Computed values

PBEsol predicts that In5N3Sb2 (#160) has a unit cell volume (hexagonal axes) of 623.3 Å³ and a number of formula units Z of 3. HSE06+D3 gives Al2NAs (#51) a unit cell volume of 121.0 Å³, a number of atoms in the cell of 8 and a volume per atom of 15.13 Å³. PBEsol gives olivine lithium nickel phosphate (remark: not the ground state) a unit cell volume of 270.4 Å³ and a number of atoms in the cell of 28. EAM (force field) gives gold (#63) a unit cell volume of 136.1 Å³, a number of atoms in the cell of 8 and a volume per atom of 17.01 Å³. LDA predicts that B2 ruthenium aluminide (#221) has a unit cell volume (2 atoms) of 25.79 Å³. PBE gives anatase hafnia a unit cell volume (12 atoms) of 170.2 Å³. PBEsol gives Ni2AuCu8 (#12) a unit cell volume (22 atoms) of 256.7 Å³. r2SCAN gives 2H-tungsten diselenide (#194) a unit cell volume of 130.6 Å³ and a number of atoms in the cell of 6. SevenNet-0 (machine-learned potential) gives TiCoIrSn (#119) (remark: doubtful: it relaxed to a cell whose proportions differ from the given one's by over 8%) a unit cell volume (Z = 2) of 122.7 Å³. HSE06+D3 gives HgBrI (#36) a unit cell volume (Z = 4) of 476.5 Å³ and a volume per atom of 39.71 Å³. r2SCAN gives MnFe2SiGe (#51) a unit cell volume (Z = 2) of 132.9 Å³ and a volume per atom of 13.29 Å³. MACE-MPA-0 (machine-learned potential) gives tungsten carbide (#129) a unit cell volume (Z = 2) of 41.64 Å³. r2SCAN predicts that LuGdIn2 (#225) has a unit cell volume (Z = 4) of 415.0 Å³. optPBE-vdW predicts that Ti4S2Se5Te (#156) has a unit cell volume of 274.6 Å³ and a number of formula units Z of 1. r2SCAN predicts that MgPbSn2Te4 (#10) has a unit cell volume of 253.5 Å³ and a number of atoms in the cell of 8. optB86b-vdW predicts that Cs2PtTe2 (Immm) has a unit cell volume of 374.0 Å³ and a number of atoms in the cell of 10. HSE06 predicts that CsKO8Br2 (#166) has a unit cell volume (hexagonal axes) of 706.2 Å³ and a number of atoms in the cell of 36. r2SCAN+rVV10 gives SnMoSe5 (C2) a unit cell volume (56 atoms) of 1440 Å³. BEEF-vdW predicts that Pt3Zn (#123) has a unit cell volume (4 atoms) of 61.72 Å³. r2SCAN predicts that Al4NSb3 (#65) has a unit cell volume of 325.6 Å³ and a number of formula units Z of 2. PET-OMat-S (machine-learned potential) gives ZrMoCN (#156) a unit cell volume (8 atoms) of 93.02 Å³. HSE06 gives NbMoV2C2 (P4mm) a unit cell volume of 69.64 Å³, a number of atoms in the cell of 6 and a volume per atom of 11.61 Å³. PBEsol predicts that Zr2CoAs4 (P-4m2) has a unit cell volume of 122.3 Å³, a number of atoms in the cell of 7 and a volume per atom of 17.48 Å³. PET-OMAD-S (machine-learned potential) gives BeHg3S4 (#160) a unit cell volume (hexagonal axes) of 534.1 Å³ and a number of atoms in the cell of 24. BLYP predicts that CdI2-type titanium dichloride (remark: it relaxed far from the starting structure) has a unit cell volume (Z = 1) of 132.5 Å³. PET-MAD-S 1.6+D3(BJ) (machine-learned potential) predicts that InAl3As3Sb (#8) has a unit cell volume (16 atoms) of 405.0 Å³. GFN1-xTB (tight binding) predicts that CSi9 (#119) has a unit cell volume (20 atoms) of 388.2 Å³ and a volume per atom of 19.41 Å³. r2SCAN predicts that LiCuCl2 (#166) has a unit cell volume (hexagonal axes) of 199.5 Å³, a number of atoms in the cell of 12 and a volume per atom of 16.63 Å³. MACE-MPA-0 (machine-learned potential) gives SrMgSeTe (#160) a unit cell volume (hexagonal axes) of 344.4 Å³, a number of formula units Z of 3 and a volume per atom of 28.70 Å³. SCAN+rVV10 gives RbAgGaF6 (#5) a unit cell volume of 309.5 Å³, a number of atoms in the cell of 18 and a volume per atom of 17.19 Å³. PET-OMat-S (machine-learned potential) gives Ca2Si2AsP2Br3 (Cm) a unit cell volume of 546.7 Å³ and a number of atoms in the cell of 20. r2SCAN+rVV10 gives Rb2Cd2Po2S (#12) a unit cell volume of 501.1 Å³ and a number of formula units Z of 2.